Calculated properties

lithium metatitanate in Immm, (010) facet, 7.9 Å thick film
functional: PBEsol+U
calculated energy gap: 3.49 eV

Si, doped with 10^18.7 cm⁻³ In and 10^20 cm⁻³ Sn, grown at 750 °C with 10^0 bar of hydrogen
functional: HSE (25% exact exchange in Si, 33% in Ge) defect energies with mass action
log10 of the hole concentration in cm⁻³: 17.89
log10 of the number of compensating elementary charges per cm³: 12.32